DFT results

At the r2SCAN level, a neutral Li monovacancy in monoclinic LiNb10O18 [#14] (Li-rich) (remark: Another defect let the crystal relax to a form that is 18 meV per atom lower, so the crystal is unstable at 0 K, and these numbers are for the undistorted form) shows a defect formation enthalpy ΔH_f of 0.94 eV.
At the r²SCAN-L level, a neutral Sc vacancy in ScHfN [P3m1] (27-atom cell, from the pure elements) (remark: doubtful: it includes the strain energy of another functional's geometry) shows a defect formation enthalpy ΔH_f of 3.22 eV.
At the SevenNet-0 (machine-learned potential) level, a neutral Ge vacancy in ScZn2Ge [P4/mmm] (32-atom cell, from the pure elements) shows a defect formation enthalpy ΔH_f of 1.39 eV.
According to PBEsol+D3(BJ), the neutral Ar interstitial in tetragonal Ca4AuZn [#123] (vs. pure elements, 24 atoms/cell) (remark: doubtful: it includes the strain energy of another functional's geometry) has a defect formation enthalpy ΔH_f of 2.06 eV.
At the PBEsol level, a neutral N monovacancy (site 1 of 2) in orthorhombic Sr3VN3 [#63] (vs. pure elements, 28 atoms/cell) shows a defect formation enthalpy ΔH_f of 3.85 eV.
According to r2SCAN, a neutral Sn monovacancy in tetragonal La5Ag2Sn [#140] (vs. pure elements, 32 atoms/cell) has a defect formation enthalpy ΔH_f of 3.13 eV.
At the r2SCAN level, a neutral Ag monovacancy in tetragonal Ba2Ag2CoO2Se2 [#139] (Ag-rich) (remark: Another defect let the crystal relax to a form that is 6 meV per atom lower, so the crystal is unstable at 0 K) shows a defect formation enthalpy ΔH_f of 0.62 eV.
According to PET-OMat-S (machine-learned potential), a neutral Pt-on-Ag antisite in Pt2AgSe4 [P2/m] (28-atom cell, from the pure elements) has a defect formation enthalpy ΔH_f of 0.54 eV.
At the r2SCAN level, a neutral C monovacancy in cubic Gd3AlC [#221] (C-rich) shows a defect formation enthalpy ΔH_f of 0.80 eV.
According to r2SCAN, a neutral Li monovacancy in cubic Li4Al3Ge3O12I [#218] (Li-rich) has a defect formation enthalpy ΔH_f of 5.10 eV.
According to r²SCAN+rVV10, a neutral Cd monovacancy in triclinic K16Cd8Te15 [#1] (Cd-rich) has a defect formation enthalpy ΔH_f of 0.49 eV.
At the HSE06 level, a neutral Cd monovacancy (site 1 of 2) in rhombohedral Cd2Zn5Te7 [#160] (vs. pure elements, 42 atoms/cell) (remark: doubtful: it includes the strain energy of another functional's geometry) shows a defect formation enthalpy ΔH_f of 2.99 eV.
According to SevenNet-l3i5 (machine-learned potential), a neutral Nb monovacancy in cubic Nb3Ni [#223] (Ni-rich case, periodic cell with 32 atoms) has a defect formation enthalpy ΔH_f of 1.93 eV.
According to r2SCAN, a neutral Ca vacancy in Ca3Pd6Sn5 [Pmmn] (Ca-rich) has a defect formation enthalpy ΔH_f of 2.96 eV.
According to r²SCAN+rVV10, the neutral H interstitial in tetragonal LaInO [#129] (vs. pure elements, 24 atoms/cell) (remark: doubtful: it includes the strain energy of another functional's geometry) has a defect formation enthalpy ΔH_f of -0.18 eV.
At the r2SCAN level, neutral antisite Ta on the W sublattice in monoclinic Zr2TaWC4 [#10] (vs. pure elements, 32 atoms/cell) shows a defect formation enthalpy ΔH_f of -1.69 eV.